First-principles data

Cr1 Lu1 Se3 in Cmcm, no. 63 / r2SCAN / volume of the unit cell 418.6 Å³ / number of formula units Z 4
Cs1 I3 Na2 in P$\bar{3}$m1, no. 164 / PBEsol0 / unit cell volume 235.4 Å³ / number of formula units Z 1
lithium fluoride / PBE / unit cell volume (8 atoms) 67.18 Å³
PbSnSSe in P3m1 / PET-OMAD-S (machine-learned potential) / volume of the unit cell 106.2 Å³ / number of atoms in the cell 4
half-Heusler MgAuSn / HISS / unit-cell volume 266.0 Å³ / number of formula units Z 4
chalcopyrite GaAlAs$_2$ in I$\bar{4}$2d, no. 122 / r2SCAN / unit cell volume (16 atoms) 365.0 Å³ / volume per atom 22.81 Å³
C4 Nb1 Ti3 in Cmmm, no. 65 / r2SCAN / unit cell volume 166.9 Å³ / number of formula units Z 2
Be3 Ga1 in P$\bar{6}$m2, no. 187 / PBEsol / volume of the unit cell 43.95 Å³ / number of formula units Z 1
FeCo3 in Pmmm / EAM (force field) / unit cell volume (Z = 1) 44.92 Å³
C6 Ge3 Ta2 Ti1 in P3m1, no. 156 / PBEsol / unit cell volume 153.7 Å³ / number of formula units Z 1
Er1 S6 Y3 in R$\bar{3}$, no. 148 / r2SCAN+rVV10 / cell volume (hexagonal axes) 1517 Å³ / number of formula units Z 6
Ag1 Cd2 Ga1 Te4 in Pmn2$_1$, no. 31 / SG4 / unit cell volume 511.6 Å³ / number of formula units Z 2
Li2CdSnSe2Te2 in C2 / SevenNet-0 (machine-learned potential) / unit cell volume (16 atoms) 478.7 Å³
copper(II) fluoride in I4$_1$/amd, no. 141 / r2SCAN+D4 / conventional cell volume (12 atoms) 147.4 Å³
zinc-blende HfC in F-43m / PBEsol / volume of the unit cell (Z = 4) 125.7 Å³
antiperovskite Ca$_3$SnO / r2SCANh / unit cell volume 111.8 Å³ / number of atoms in the cell 5 / volume per atom 22.35 Å³
CuAu-ordered InGaSb$_2$ in P$\bar{4}$m2, no. 115 / PET-MAD-S 1.6 (machine-learned potential) / unit cell volume 127.7 Å³ / number of formula units Z 1
Pb3 S3 Te4 Zn4 in R3m, no. 160 / PET-OMat-S (machine-learned potential) / unit cell volume (hexagonal axes, 42 atoms) 1314 Å³
Au5 Sc1 in F$\bar{4}$3m, no. 216 / r2SCAN / cell volume (24 atoms) 450.7 Å³
Cs3 Ni1 O5 Si1 in P2$_1$, no. 4 / r2SCAN+U / unit-cell volume (20 atoms) 459.0 Å³
cubic perovskite BaNbO3 in Pm-3m / r2SCAN / unit cell volume 68.92 Å³ / number of atoms in the cell 5 / volume per atom 13.78 Å³
Ga1 Mg1 in I4$_1$/a, no. 88 / PBEsol / unit cell volume (Z = 16) 606.1 Å³
As1 Ga1 In1 P1 in Pmc2$_1$, no. 26 / LDA / unit cell volume 188.7 Å³ / number of formula units Z 2 / volume per atom 23.58 Å³
Ta2GaSe2 in R-3m / rev-vdW-DF2 / unit cell volume (hexagonal axes) 293.7 Å³ / number of formula units Z 3